Simulation summary

compound & symmetry & functional & result \\
\hline
YCuAu4Zn2 & R-3m & DFT-r2SCAN & zz component of the Zn electric-field-gradient tensor in its principal axis system 3.58 ×10²¹ V/m²; asymmetry parameter of the electric field gradient at Zn 0.00; absolute value of eQV_zz/h at the zinc nucleus 10.5 MHz; highest zero-field quadrupole resonance frequency of the Zn nuclei 3.16 MHz \\
C9H8N2O7S & P-1 & r2SCAN+rVV10 & zz component of the S electric-field-gradient tensor in its principal axis system 0.58 ×10²¹ V/m²; asymmetry parameter of the electric field gradient at S 0.40; absolute value of eQV_zz/h at the sulfur nucleus 0.968 MHz; highest zero-field quadrupole resonance frequency of the S nuclei 0.497 MHz \\
(H3O)(HF)F & P2_1/c & r2SCAN+rVV10 & zz component of the O electric-field-gradient tensor in its principal axis system -13.1 ×10²¹ V/m²; asymmetry parameter of the electric field gradient at O 0.13; absolute value of eQV_zz/h at the oxygen nucleus 8.10 MHz; highest zero-field quadrupole resonance frequency of the O nuclei 2.42 MHz \\
KVO2F2 & P2_1/m & DFT-r2SCAN & zz component of the K electric-field-gradient tensor in its principal axis system 1.62 ×10²¹ V/m²; asymmetry parameter of the electric field gradient at K 0.48; absolute value of eQV_zz/h at the potassium nucleus 2.36 MHz; highest zero-field quadrupole resonance frequency of the K nuclei 1.23 MHz; zz component of the V electric-field-gradient tensor in its principal axis system -3.75 ×10²¹ V/m²; asymmetry parameter of the electric field gradient at V 0.88 \\